DFT results

| crystal | symmetry | case | functional | result |
|---|---|---|---|---|
| Ba₈As₅F | I4̄ | - | HSE | computed band gap 1.48 eV |
| MnNiIrGa | I4̄m2 | - | r²SCAN | interband ε2 (3 eV) 15; interband ε2 (5 eV) 8.6 |
| Ti₃Ta₂Mn₃ | Immm | - | r²SCAN | reflectance (450 nm) 47 %; reflectance (550 nm) 51 %; reflectance (633 nm) 54 %; reflectance (650 nm) 54 % |
| Cu3Co4Ni5 | Pmm2 | at 10 GPa | r²SCAN | net moment 0.88 μB per atom |
| LiPbP₃O₉ | P1̄ | - | r²SCAN | gap slope with pressure -5.1 meV/GPa; computed gap slope with log volume 0.22 eV; computed least direct gap slope with log volume 0.35 eV; hydrostatic bulk modulus 42.5 GPa |
| BaCaO₂ | P4/mmm | - | GGA-PBEsol | lowest optical phonon at the zone centre (negative if imaginary) -217.2 cm⁻¹ |
| Cd8Se5STe2 | F222 | - | DFT-LDA | density of states within about 0.4 eV of the Fermi level 0.349 states/eV per atom |
| ZnBe4Se5 | R3m | temperature: 300, grain: 20 | r²SCAN | lattice thermal conductivity along c at 300 K by the Boltzmann equation in r2SCAN 12.89 W/(m K) |